{"compound": "Hf1 N4 Nb2 Ta1", "space_group": "P4mm", "method": "GGA-PBEsol", "lowest zone-centre optic mode frequency (negative when imaginary) [cm⁻¹]": 66.04}